Calculated properties

* BAlP2 (space group R3m): PET-MAD-S 1.6 (machine-learned potential) cell volume (hexagonal axes, 12 atoms) 191.0 Å³, volume per atom 15.92 Å³
* Sr2Si2S3O3 (space group Fmmm, no. 69): r²SCAN cell volume 591.6 Å³, number of formula units Z 4
* Ga3Al2P4Sb (space group R3m): SOGGA unit cell volume (hexagonal axes) 646.8 Å³, number of formula units Z 3
* TaB2 (space group P63/mmc, no. 194): r²SCAN unit cell volume (6 atoms) 62.46 Å³, volume per atom 10.41 Å³
* Li2CaMgBr6 (space group R3, no. 146): LDA cell volume (hexagonal axes, 30 atoms) 722.5 Å³
* CdHg2Zn2Te5 (space group C2, no. 5): HSE06 conventional cell volume (20 atoms) 652.4 Å³
* Mg2Zn3CdO6 (space group Cm, no. 8): r²SCAN unit cell volume (Z = 2) 299.7 Å³, volume per atom 12.49 Å³
* Cd3Zn3TeS3Se2 (space group Cm): HSE06 conventional cell volume 604.3 Å³, number of formula units Z 2
* Bi2Sb2C3H6Te5Cl2 (space group P1): rev-vdW-DF2 conventional cell volume (40 atoms) 900.4 Å³, volume per atom 22.51 Å³
* NaCaIrH6 (space group P4/nmm): MS-B86bl unit-cell volume (Z = 2) 199.7 Å³
* Mg3SeO6 (space group R3, no. 146): r²SCAN cell volume (hexagonal axes, 30 atoms) 295.5 Å³
* MgBeC (space group P4/nmm): r²SCAN volume of the unit cell (Z = 2) 54.36 Å³